DFT results

r2SCAN meta-GGA run on Hg3MgO4 in Pm, no. 6 finished: unit-cell volume (8 atoms) = 128.8 Å³
rev-vdW-DF2 run on wurtzite HgS finished: unit-cell volume = 105.7 Å³, number of atoms in the cell = 4
r2SCAN meta-GGA run on IrSnSr2O6 in C2/m, no. 12 finished: unit-cell volume (Z = 2) = 256.5 Å³
rev-vdW-DF2 run on PtAl4Si in P4/mmm finished: unit-cell volume = 105.5 Å³, number of atoms in the cell = 6, volume per atom = 17.58 Å³
HSE06 hybrid DFT run on Li2NaGe3SeS5 in P-1, no. 2 finished: unit-cell volume (Z = 2) = 563.5 Å³
HSE06 hybrid DFT run on Hf2BiNaO6 in C2/m, no. 12 finished: unit-cell volume (Z = 2) = 335.0 Å³
HSE06 hybrid DFT run on Cu2Ni in C2/m, no. 12 finished: unit-cell volume = 136.6 Å³, number of formula units Z = 4, volume per atom = 11.38 Å³
r2SCAN+rVV10 run on C18H32N8O2 in P-1 finished: unit-cell volume (60 atoms) = 498.0 Å³
r2SCAN+rVV10 run on InBiPbCl6 in P-31c, no. 163 finished: unit-cell volume (Z = 2) = 592.0 Å³
r2SCAN meta-GGA run on Ga2Mn2Ge in C2/m, no. 12 finished: unit-cell volume = 157.0 Å³, number of formula units Z = 2
DFT (PBEsol) run on CuAuZrHf in Cmm2, no. 35 (remark: doubtful: it relaxed to a cell whose proportions differ from the given one's by over 8%) finished: unit-cell volume = 143.1 Å³, number of formula units Z = 2, volume per atom = 17.88 Å³
r2SCAN meta-GGA run on Au2Mn3La in P6/mmm, no. 191 finished: unit-cell volume = 120.8 Å³, number of formula units Z = 1
r2SCAN meta-GGA run on Co2YbSi2 in I4/mmm, no. 139 finished: unit-cell volume (Z = 2) = 142.6 Å³
DFT (PBEsol) run on PtAlCu10 in P-62m, no. 189 finished: unit-cell volume (12 atoms) = 143.2 Å³
HSE12s run on CuMgCa in I4mm, no. 107 finished: unit-cell volume (6 atoms) = 141.0 Å³
r2SCAN+rVV10 run on Cs3TeF in Pm-3m, no. 221 finished: unit-cell volume (Z = 1) = 192.5 Å³
r2SCAN meta-GGA run on ZnZr2Mg2 in I4/mmm, no. 139 finished: unit-cell volume (Z = 2) = 205.8 Å³, volume per atom = 20.58 Å³
r2SCAN meta-GGA run on AlMnLa3S7 in P6_3, no. 173 finished: unit-cell volume = 552.2 Å³, number of atoms in the cell = 24, volume per atom = 23.01 Å³
PET-OMat-S (machine-learned potential) run on NiFeGeSi in P2_1, no. 4 finished: unit-cell volume = 94.98 Å³, number of formula units Z = 2
TM run on RhLa3Se2 in I4/mmm, no. 139 finished: unit-cell volume = 330.1 Å³, number of formula units Z = 2
r2SCAN meta-GGA run on Pd2Re5 in R-3m, no. 166 finished: unit-cell volume (hexagonal axes) = 309.1 Å³, number of formula units Z = 3
MACE-MPA-0 (machine-learned potential) run on Ti2Hf4Si3Ge in Cm, no. 8 finished: unit-cell volume = 351.2 Å³, number of formula units Z = 2
PET-OMat-S (machine-learned potential) run on wolframite-type ScTaO4 in P2/c finished: unit-cell volume (12 atoms) = 143.5 Å³, volume per atom = 11.96 Å³
r2SCAN meta-GGA run on AuBaBO3 in P2_1/m, no. 11 finished: unit-cell volume (Z = 2) = 190.3 Å³, volume per atom = 15.86 Å³